Computed values

SiC, N migration by the vacancy mechanism, 4H, on C's site, paired with a vacancy of C, charge +2, unpaired electrons: 1 / HSE (remark: this method missed its lab check) / E_mig (within the (0 0 1) plane): 4.36 eV